Computed values

Ta-Nb-W-Ir compound Ta₄NbW₃Ir₂ [No. 38] by DFT-PBEsol (remark: doubtful: it relaxed to a cell whose proportions differ from the given one's by over 8%) => cell volume V (Z = 2) 326.1 Å³
W3MoCo2 [Fmm2] by DFT-PBEsol => cell volume 330.1 Å³, number of atoms in the cell 24
Hg₅Se₃Te₂ [No. 44] by Stillinger-Weber (force field) => unit cell volume 605.4 Å³, number of formula units Z 2
Mg₃ZnO₄ (magnesium zinc oxide) [No. 123] by rigid-ion Morse (force field) => volume of the conventional unit cell 75.28 Å³, number of formula units Z 1
AuAlS₂ (gold aluminum sulfide) [No. 122] by SevenNet-l3i5 (machine-learned potential) => cell volume (Z = 4) 346.0 Å³
CrMo₈O₂₇ (chromium molybdenum oxide) [No. 40] by r²SCAN+U => conventional cell volume 1863 Å³, number of formula units Z 4
SrLaO₄ (strontium lanthanum oxide) [No. 8] by DFT-r2SCAN => cell volume (Z = 2) 193.7 Å³
fergusonite LuNbO₄ [No. 15] by HISS => cell volume (24 atoms) 281.7 Å³
Pb₃GeTeSe₃ [No. 8] by DFT-r2SCAN => conventional cell volume (Z = 2) 485.7 Å³
Y₄SbTe₃ [No. 65] by r²SCAN+rVV10 => conventional cell volume (Z = 2) 466.1 Å³
Ca2ZnGe2O7 [P-421m] by DFT-r2SCAN => unit cell volume 326.6 Å³, number of formula units Z 2
TaB₃ (tantalum boride) [No. 166] by PET-OMat-S (machine-learned potential) => unit cell volume (hexagonal axes) 215.7 Å³, number of formula units Z 6, volume per atom 8.988 Å³
Mg₇Si₄O₁₄(OH)₂ [No. 5] by DFT-PBEsol => unit-cell volume 541.7 Å³, number of formula units Z 2, volume per atom 9.340 Å³
Ga₄NAs₃ [No. 25] by PET-OMAD-S (machine-learned potential) => unit-cell volume 154.6 Å³, number of atoms in the cell 8
Ag5HCl4 [I4/mmm] by DFT-PBEsol => cell volume 372.2 Å³, number of formula units Z 2
SrSiS3 [C2/m] by DFT-r2SCAN => volume of the conventional unit cell (Z = 4) 473.0 Å³, volume per atom 23.65 Å³